DFT results

We ran DFT (PBEsol) on tetragonal MgPbF4 (P4/mmm, #123) and found that its volume of the conventional unit cell (Z = 1) is 80.26 Å³ and its volume per atom is 13.38 Å³.

When trigonal Nb3Mn8Ga (P3m1, #156) is calculated with r2SCAN meta-GGA, the volume of the conventional unit cell is 171.7 Å³ and the number of formula units Z is 1.

We ran r2SCANh on trigonal Li2SrMgP2 (P-3m1, #164) and found that its volume of the conventional unit cell is 110.6 Å³, its number of atoms in the cell is 6 and its volume per atom is 18.44 Å³.

When hexagonal B2NP (P-6m2, #187) is calculated with rev-vdW-DF2, the volume of the conventional unit cell (4 atoms) is 49.12 Å³.